DFT results

compound; symmetry; functional; result
Ag1 In3 Se5; #1; r2SCAN+rVV10; "elastic constant (C45) 0.8 GPa; elastic constant (C46) -0.4 GPa; elastic constant (C56) 2.0 GPa"
Ba2NH (barium nitride hydride); #166; DFT (r2SCAN); "elastic constant (C11) 71.6 GPa; elastic constant (C12) 24.6 GPa; elastic constant (C13) 18.7 GPa; elastic constant (C33) 54.6 GPa; elastic constant (C44) 19.0 GPa; elastic constant (C14) 5.2 GPa"
C22H28K2O14; #2; r2SCAN+rVV10; "elastic constant (C24) -2.7 GPa; elastic constant (C25) 2.0 GPa; elastic constant (C26) -9.1 GPa; elastic constant (C34) 2.8 GPa; elastic constant (C35) -0.9 GPa; elastic constant (C36) -3.8 GPa"
Cr1 Ga1 Rh2; #139; DFT (r2SCAN); "elastic constant (C11) 316 GPa; elastic constant (C12) 108 GPa; elastic constant (C13) 191 GPa; elastic constant (C33) 261 GPa; elastic constant (C44) 136 GPa; elastic constant (C66) 114 GPa"
Ni1 Sc1 Si3; #65; DFT (r2SCAN); "elastic constant (C44) 72.0 GPa; elastic constant (C55) 72.4 GPa; elastic constant (C66) 96.9 GPa"
Cr4 Cu1 Se8 V1; #216; DFT (r2SCAN); "elastic constant (C11) 114 GPa; elastic constant (C12) 62.0 GPa; elastic constant (C44) 37.5 GPa"
Ag1 F3 Ni1; #62; r2SCAN+U; "elastic constant (C44) 29.5 GPa; elastic constant (C55) 19.0 GPa; elastic constant (C66) 29.7 GPa"
Bi1 Pt1 Y4; #11; DFT (r2SCAN); "elastic constant (C44) 36.7 GPa; elastic constant (C55) 34.8 GPa; elastic constant (C66) 12.4 GPa; elastic constant (C15) -17.0 GPa; elastic constant (C25) -1.1 GPa; elastic constant (C35) 6.8 GPa"
Ba2Ce(CO3)3F; P21/m; r2SCAN+U; elastic constant (C46) -7.9 GPa
α-thorium dicarbide; #15; DFT (r2SCAN); elastic constant (C46) 32.2 GPa
C7H11KO9S; #2; r2SCAN+rVV10; "elastic constant (C45) -1.2 GPa; elastic constant (C46) -1.3 GPa; elastic constant (C56) 1.5 GPa"
Co1 Pd1 Pt1; #63; DFT (r2SCAN); "elastic constant (C44) 93.9 GPa; elastic constant (C55) 84.9 GPa; elastic constant (C66) 38.5 GPa"